According to r2SCAN meta-GGA, GaAg [Pnma, no. 62] has a bulk modulus B0 of 85 GPa. According to r2SCAN meta-GGA, NpPtBaO6 [P312, no. 149] has an E_VBM − E_VBM(opposite spin) of 0.01 eV and an energy separation between the spin-up and spin-down conduction band minima of 0.09 eV. At the r2SCAN meta-GGA level, RhFeLa2Ge4 [Amm2, no. 38] shows a net spin moment of 0.00 μ_B/atom. At the r2SCAN meta-GGA level, AlPdY2 [P4/mmm, no. 123] shows a Re(ε) at 633 nm of -3.6 and an imaginary relative permittivity (2nk) at 633 nm of 18. At the r2SCAN meta-GGA level, Ru3W [P6_3/mmc, no. 194] (remark: metallic, and in good metals electrons carry most of the heat) shows an electronic thermal conductivity LσT at 300 K (Wiedemann–Franz) of 26 W/mK, a B/G of 1.93, a longitudinal elastic wave velocity (vl) of 6.27 km/s, a shear wave velocity of 3.47 km/s, a mean sound velocity vm of 3.86 km/s, a θ_Debye of 477 K and a lower limit of lattice thermal conductivity of 1.3 W/mK. According to HSE06+SOC, n-type conduction in LiH4IO6·H2O [P-1, no. 2] has a 300 K Seebeck coefficient when doped to 1e+18 carriers per cubic centimeter of -463 μV K⁻¹, a 300 K Seebeck coefficient when doped to 1e+19 carriers per cubic centimeter of -268 μV K⁻¹, a 300 K Seebeck coefficient when doped to 1e+20 carriers per cubic centimeter of -103 μV K⁻¹ and a 300 K Seebeck coefficient when doped to 1e+21 carriers per cubic centimeter of -21 μV K⁻¹. According to r2SCAN+rVV10, CaF2(111)/ZnV2O6(001) has a work of separation of 0.724 J m⁻², a shortest interatomic distance across the interface of 2.05 Å and an interface dipole potential of -0.733 eV. According to r2SCAN meta-GGA, Ta2Ba2TeO10 [Pbca, no. 61] (at 300 K) has a median free path of the heat carriers of 34 nm, a median phonon group velocity (heat-carrying modes) of 2.3 km/s and a median phonon scattering time for heat-carrying modes of 14 ps.